Simulation summary

ScInS3 in P21/m by PET-MAD-S 1.6+D3(BJ) (machine-learned potential) => ΔEf -1.54 eV/atom